Calculated properties

SnRb4O4 (P-421c, No. 114) | DFT (PBE) | unit cell volume (18 atoms): 427.7 Å³
Mo4Ti3Li3Si4N16 (P2/m, No. 10) | r2SCAN meta-GGA | unit cell volume (Z = 1): 297.0 Å³
Mg7ZnGe8As12P4 (P1) | r2SCANh | unit cell volume: 753.9 Å³ | number of atoms in the cell: 32
Lu2TeS2 (R-3m) | r2SCAN meta-GGA | unit cell volume (hexagonal axes): 419.7 Å³ | number of formula units Z: 3 | volume per atom: 27.98 Å³
ZnMn2Hf2 (Immm, No. 71) | SevenNet-l3i5 (machine-learned potential) (remark: doubtful: it relaxed to a cell whose proportions differ from the given one's by over 8%) | unit cell volume: 158.4 Å³ | number of formula units Z: 2 | volume per atom: 15.84 Å³
Sn3CdS4 (P4mm, No. 99) | rev-vdW-DF2 | unit cell volume: 198.2 Å³ | number of formula units Z: 1
InSr3O (Pm-3m, No. 221) | r2SCAN meta-GGA | unit cell volume (5 atoms): 140.8 Å³
HfBaN2 (R3m, No. 160) | optB88-vdW | unit cell volume (hexagonal axes): 238.4 Å³ | number of atoms in the cell: 12